crystal  symmetry  method  result
Li2PdH4  I4/mmm  DFT-LDA  volume of the conventional unit cell (Z = 2) 122.1 Å³
Co2ZnGa  I4/mmm  r2SCAN meta-GGA  volume of the conventional unit cell 93.92 Å³; number of formula units Z 2; volume per atom 11.74 Å³
Cu2SiO5  P-1  r2SCAN meta-GGA  conventional cell volume (64 atoms) 825.0 Å³
Cu3Au-type Ag3Au  -  PET-MAD-S 1.6 (machine-learned potential)  unit cell volume 70.32 Å³; number of formula units Z 1
K2BeAs2  C2/c  HSEsol  unit cell volume 517.8 Å³; number of formula units Z 4
PbLaLuS4  Pnma  r2SCAN meta-GGA  unit cell volume 696.6 Å³; number of formula units Z 4; volume per atom 24.88 Å³
MgY2Zn2Cd2  P1  DFT (PBEsol)  conventional cell volume 300.1 Å³; number of formula units Z 2
barium disulfide (BaS2)  C2/c  optB88-vdW  cell volume V (Z = 4) 363.3 Å³